Simulation summary

At the DFT-r2SCAN level, Fe2VSe4 [C2/m] shows an EFG tensor eigenvalue V_zz for Fe of -5.23 ×10²¹ V/m², an iron electric field gradient (EFG) asymmetry parameter of 0.71, an EFG tensor eigenvalue V_zz for V of 1.90 ×10²¹ V/m², a vanadium electric field gradient (EFG) asymmetry parameter of 0.79, a V quadrupolar coupling constant C_Q (absolute value) of 2.38 MHz and a highest-frequency V NQR line of 0.476 MHz.
According to DFT-r2SCAN, perovskite strontium tantalum oxynitride has an EFG tensor eigenvalue V_zz for N of -3.08 ×10²¹ V/m², a nitrogen electric field gradient (EFG) asymmetry parameter of 0.00, a N quadrupolar coupling constant C_Q (absolute value) of 1.52 MHz and a highest-frequency N NQR line of 1.14 MHz.